1. BeAl2SiAs4 (space group I-42m): DFT-r2SCAN magnetic moment per formula unit 0.00 μB
2. Cl5 Re2 Se4 (space group P1): HSE06@PBE (remark: another spin order may be lower) net magnetisation per formula unit 1.00 Bohr magnetons